First-principles data

Formula	Symmetry	Case	Functional	Result
EuGe2-type CaSi2	-	-	DFT (r2SCAN)	linear CTE α_avg (300 K) 10.63 ×10⁻⁶ K⁻¹; overall Grueneisen parameter (T = 300 K) 1.135; heat capacity at room temperature under constant pressure 67.08 J/(mol K); standard entropy at 298.15 K 78.06 J/(mol K)
HfTi5C6	C2/m, no. 12	-	DFT (r2SCAN)	distance to the convex hull 30 meV/atom; cohesive energy of the solid 7.26 eV atom⁻¹; total DOS at the Fermi energy 0.13 per eV per atom; unrenormalised electronic heat capacity coefficient 3.6 mJ/(mol K²); mass density 6.42 g cm⁻³; formation energy per atom including spin-orbit coupling -0.968 eV atom⁻¹
Y2Pd3Ag2	C2/m, no. 12	-	DFT (r2SCAN)	distance to the convex hull 57 meV/atom; cohesive energy of the solid 4.38 eV atom⁻¹; total DOS at the Fermi energy 0.35 per eV per atom; unrenormalised electronic heat capacity coefficient 5.81 mJ/(mol K²); mass density 8.92 g cm⁻³
Ba4MgAu3	Pmm2, no. 25	-	DFT (r2SCAN)	distance to the convex hull 46 meV/atom; cohesive energy of the solid 3.10 eV atom⁻¹; total DOS at the Fermi energy 0.72 per eV per atom; unrenormalised electronic heat capacity coefficient 13.60 mJ/(mol K²); mass density 6.70 g cm⁻³; formation energy per atom including spin-orbit coupling -0.582 eV atom⁻¹
CuAl2-type FeSn2	-	+1.5% shear deformation between [100] and [001]	PBEsol+DMFT	Sommerfeld constant 43.26 mJ/(mol K²)
isokite (CaMg(PO4)F)	-	-	DFT (r2SCAN)	lattice vibrational entropy at 50 K 8.0 J/(mol K); lattice vibrational entropy at 100 K 32.0 J/(mol K); lattice vibrational entropy at 200 K 87.2 J/(mol K); lattice vibrational entropy at 298 K 136.0 J/(mol K); lattice vibrational entropy at 600 K 248.0 J/(mol K); lattice vibrational entropy at 1000 K 341.6 J/(mol K)
FeIr4Al3	P4/mmm, no. 123	-	DFT (r2SCAN)	distance to the convex hull 12 meV/atom; cohesive energy of the solid 6.32 eV atom⁻¹; total DOS at the Fermi energy 0.38 per eV per atom; unrenormalised electronic heat capacity coefficient 7.12 mJ/(mol K²); mass density 13.96 g cm⁻³; formation energy per atom including spin-orbit coupling -0.801 eV atom⁻¹
AuGa	-	-	DFT (r2SCAN)	(V_compound − V_elements)/V_elements -3.50 %; enthalpy of formation -42.2 kJ/mol; energy above competing phases -7.2 kJ/mol